Simulation summary

Calculations on CaLaPt (space group P4/mmm) with DFT-r2SCAN yield a ΔEf of -0.88 eV atom⁻¹.
Calculations on Ir₃Ge₄ (space group C2/m) with DFT-r2SCAN (remark: metallic, and in good metals electrons carry most of the heat) yield a ratio of bulk to shear moduli (K/G) of 2.80, a longitudinal sound velocity vL of 4.29 km/s, a transverse wave speed cT of 2.11 km/s, an average sound velocity of 2.37 km/s, a Debye temperature TD of 272 K and a κ_min of 0.70 W/(m K).
With DFT-r2SCAN, we obtain for SrCaMo2O8 (space group I-4m2) a total (electronic + ionic) dielectric constant of 8.0.
With r2SCAN+rVV10, we obtain for Y2Tc3Si (space group P63/mmc) a ΔEf of -0.39 eV atom⁻¹.
Calculations on YCdSbTe (space group P3m1) with DFT-HSE06 yield a calculated minimum vertical gap between the valence and conduction bands of 1.81 eV, a mass per unit volume of 5.75 g/cm³ and a formation energy ΔEcp relative to the most competing phases of 44 meV atom⁻¹.
With r2SCAN+rVV10, we obtain for monoclinic ScAl₃N₄ (010) [wurtzite (11-20)] covered by hexagonal MoP (0001) a minimum interfacial distance of 1.98 Å and an interface dipole Δ of 0.96 eV.
With r2SCAN shifted to the HSE06 gap, we obtain for RbTlMoO₄ (space group P2₁/m) a refractive index at 589 nm nearly normal to the bc plane of 1.99, a refractive index nb at 589 nm of 2.00 and a RI at 589 nm (9° from the c axis) of 2.03.
With DFT-HSE06, we obtain for In₃GaS₄ (space group P3m1) (fixed In₃GaSe₄ cell) a calculated band-gap energy of 1.12 eV.
Calculations on Sr₄ZnGa₃ (space group Pmm2) with DFT-r2SCAN yield a dNN(Zn–Ga) of 2.51 Å, a minimum Ga–Ga interatomic distance of 2.62 Å, a dNN(Sr–Zn) of 3.26 Å and a dNN(Sr–Ga) of 3.29 Å.
With DFT-r2SCAN, we obtain for Sc₂Mn₂GeSiC (space group Cm) a principal EFG component Vzz at the C site of -2.21 ×10²¹ V/m² and a (Vxx − Vyy)/Vzz at the C site of 0.15.
With DFT-HSE06, we obtain for In₂Al₂NAs₃ (space group P3m1) a lowest q = 0 optical phonon frequency ν_opt (minus sign if imaginary) of 45.04 cm⁻¹.
With DFT-r2SCAN, we obtain for SrCa6Ir (space group C2/c) a bandgap calculated with spin–orbit coupling (SOC) of 0.00 eV.
Calculations on Cu₆Zn₅ (space group Immm) with DFT-r2SCAN yield an optical absorption per unit volume of a small spherical particle in water between 400 and 700 nm of 20 μm²/μm³ and an optical absorption per unit volume of a small spherical particle in water between 700 and 1350 nm of 2.0 μm²/μm³.
Calculations on Au2TiIn (space group Fm-3m) with DFT-r2SCAN yield a N(EF) with SOC of 0.39 per eV per atom.
Calculations on Y₂IrPt₃Si₄ (space group P4̄m2) with DFT-r2SCAN yield an Y 4d contribution to N(EF) in states per eV per Y atom of 0.58, an Ir 5d contribution to N(EF) in states per eV per Ir atom of 0.51, a Pt 5d contribution to N(EF) in states per eV per Pt atom of 0.20 and a Si 3p contribution to N(EF) in states per eV per Si atom of 0.25.
Calculations on Sc4AlSnN2 (space group P-6m2) with DFT-r2SCAN yield a reflectivity for light of wavelength 450 nm of 46 %, a reflectivity for light of wavelength 550 nm of 49 %, a reflectivity for light of wavelength 633 nm of 50 % and a reflectivity for light of wavelength 650 nm of 51 %.